Calculated properties

Calculations on AgZn₂InS₄ (I4̄2m) with r2SCAN yield an E_f of -0.8 eV/atom. With PET-OMAD-S (machine-learned potential), we obtain for Zn₄In₃HgAl₄ (I4mm) an E_f of 0.1 eV/atom. With r2SCAN, we obtain for SrNiPtSn₂ (P4/nmm) an E_f of -0.6 eV/atom. Calculations on AuAlTe2 (I-42m) with r2SCAN+rVV10 yield an E_f of -0.3 eV/atom. Calculations on HfPbB (P3̄m1) with r2SCAN yield an E_f of -0.5 eV/atom. With r2SCAN, we obtain for Sr₂FeZnO₆ (Fm3̄m) an E_f of -2.1 eV/atom. With r2SCAN+rVV10, we obtain for AuSCl₅ (P2₁/c) an E_f of -0.4 eV/atom. Calculations on LaY₃O (P4/mmm) with r2SCAN yield an E_f of -1.2 eV/atom. With r2SCAN, we obtain for BaTiF₆ (barium fluorotitanate) (R3̄) an E_f of -3.9 eV/atom. With PBEsol, we obtain for ZrAuCu (I4mm) an E_f of -0.4 eV/atom. With MACE-MPA-0 (machine-learned potential), we obtain for Hf₄NiPd₇Al₄ (P4̄3m) an E_f of -0.8 eV/atom.